{"compound": "BeLi₃C₂", "space_group": "Cm", "method": "DFT (r2SCAN)", "hyperbolic bandwidth [eV]": 0.26, "C* (CIE L*C*h)": 9, "CIELAB L*": 56, "a* (redness/greenness)": 1, "b* component in CIE L*a*b* color space": 9, "smallest principal value of ħω_p [eV]": 2.47}
{"compound": "1T-TiSe2", "space_group": "P-3m1", "method": "DFT (r2SCAN)", "hyperbolic bandwidth [eV]": 0.09, "C* (CIE L*C*h)": 17, "CIELAB L*": 66, "a* (redness/greenness)": 15, "b* component in CIE L*a*b* color space": 8, "smallest principal value of ħω_p [eV]": 0.85}
{"compound": "Ta₂ZrC", "space_group": "Cmmm", "method": "DFT (r2SCAN)", "hyperbolic bandwidth [eV]": 0.00, "C* (CIE L*C*h)": 2, "CIELAB L*": 78.4, "a* (redness/greenness)": -1, "b* component in CIE L*a*b* color space": 1, "smallest principal value of ħω_p [eV]": 3.38}
{"compound": "SrRhAl4", "space_group": "Pmma", "method": "r2SCAN+rVV10", "hyperbolic bandwidth [eV]": 0.00, "C* (CIE L*C*h)": 2, "CIELAB L*": 79, "a* (redness/greenness)": 1, "b* component in CIE L*a*b* color space": -1, "smallest principal value of ħω_p [eV]": 3.26}
{"compound": "InBiS₂", "space_group": "P2₁/m", "method": "r2SCAN+rVV10", "hyperbolic bandwidth [eV]": 0.00, "C* (CIE L*C*h)": 2, "CIELAB L*": 67, "a* (redness/greenness)": -1, "b* component in CIE L*a*b* color space": -2, "solar absorptance of a flat surface [%]": 66}
{"compound": "RhCa₃C₄", "space_group": "C2/m", "method": "DFT (r2SCAN)", "hyperbolic bandwidth [eV]": 0.00, "C* (CIE L*C*h)": 3, "CIELAB L*": 60, "a* (redness/greenness)": -3, "b* component in CIE L*a*b* color space": -2, "smallest principal value of ħω_p [eV]": 2.27}